Simulation summary

Task: estimate the DFT (r2SCAN) result for Ba24In15SbP32 (P1).
Answer: ΔEf -1.00 eV/atom

Task: estimate the DFT (PBEsol) result for K3LuBr6 (No. 146).
Answer: ΔEf -1.92 eV/atom

Q: What does r²SCAN+rVV10 give for Ga2CrSe4 (No. 164)?
A: The ΔEf is -0.69 eV/atom.

Q: What does r²SCAN+D3(BJ)-ATM give for PoTe3Cl4 (No. 8)?
A: The ΔEf is -0.50 eV/atom.

Q: What does DFT (r2SCAN) give for MgAg4Ga3 (No. 12)?
A: The ΔEf is -0.01 eV/atom.

Task: estimate the DFT (r2SCAN) result for HfZrGe (I4/mmm).
Answer: ΔEf -0.68 eV/atom

Task: estimate the DFT (r2SCAN) result for Au3As (Pmmn).
Answer: ΔEf 0.15 eV/atom

Q: What does DFT (r2SCAN) give for SrZnCuGe2 (No. 119)?
A: The ΔEf is -0.43 eV/atom.

Task: estimate the DFT (r2SCAN) result for NaBiP4O12 (No. 14).
Answer: ΔEf -2.24 eV/atom

Task: estimate the DFT (r2SCAN) result for La3IrAl3Ge2 (P-62m).
Answer: ΔEf -0.87 eV/atom

Task: estimate the r²SCAN+rVV10 result for SnF3 (No. 2).
Answer: ΔEf -2.60 eV/atom

Q: What does r²SCAN+rVV10 give for IrOs3Te8 (No. 148)?
A: The ΔEf is -0.19 eV/atom.

Task: estimate the r²SCAN+rVV10 result for Er6MnTe2 (No. 189).
Answer: ΔEf -0.72 eV/atom

Task: estimate the DFT (r2SCAN) result for Ca2RuO4 (dicalcium ruthenate) (No. 64).
Answer: ΔEf -2.37 eV/atom

Task: estimate the DFT (r2SCAN) result for Ti5Sb3Se (No. 193).
Answer: ΔEf -0.66 eV/atom

Task: estimate the DFT (LDA) result for ZnPbSn2P3Sb (No. 1).
Answer: ΔEf 0.05 eV/atom

Task: estimate the DFT (r2SCAN) result for Ge2SnSi5 (No. 8).
Answer: ΔEf 0.18 eV/atom

Task: estimate the DFT (r2SCAN) result for ZnB4P4 (No. 166).
Answer: ΔEf -0.29 eV/atom

Q: What does hybrid DFT (HSE06) give for Au2CdSiTe4 (No. 82)?
A: The ΔEf is -0.20 eV/atom.

Measurements on CoSO4 (Pnma) find a formation enthalpy of -867.9 kJ/mol (298 K).
Task: estimate the r²SCAN+U result for β-cobalt sulphate.
Answer: ΔEf -1.55 eV/atom

Q: What does SCAN give for Ta2Nb3WC6 (P3m1) (remark: doubtful: it includes the strain energy of another functional's geometry)?
A: The ΔEf is -0.47 eV/atom.

Q: What does DFT (r2SCAN) give for BaMg2Pb2 (No. 129)?
A: The ΔEf is -0.51 eV/atom.

Task: estimate the DFT (r2SCAN) result for CsNaBe2F6 (No. 15).
Answer: ΔEf -3.33 eV/atom

Task: estimate the r²SCAN+rVV10 result for BaAu3Bi (C2/m).
Answer: ΔEf -0.49 eV/atom

Q: What does DFT (r2SCAN) give for Sr3Pd7B2 (No. 166)?
A: The ΔEf is -0.60 eV/atom.

Q: What does DFT (r2SCAN) give for Zr5Ge2Si2 (Cmce)?
A: The ΔEf is -0.91 eV/atom.

Q: What does DFT (r2SCAN) give for Ca3Ni7Al2 (No. 166)?
A: The ΔEf is -0.29 eV/atom.

Q: What does DFT (r2SCAN) give for Ba3Ca13 (No. 38)?
A: The ΔEf is 0.02 eV/atom.

Task: estimate the r²SCAN+rVV10 result for LiTl2Br3 (No. 62).
Answer: ΔEf -1.20 eV/atom

Task: estimate the r²SCAN+rVV10 result for CuInGeSe4 (No. 82).
Answer: ΔEf -0.45 eV/atom

Q: What does r²SCAN+rVV10 give for Cs2NaAcCl6 (No. 14)?
A: The ΔEf is -2.53 eV/atom.

Q: What does DFT (r2SCAN) give for Zr2TiN3 (I4/mmm)?
A: The ΔEf is -1.89 eV/atom.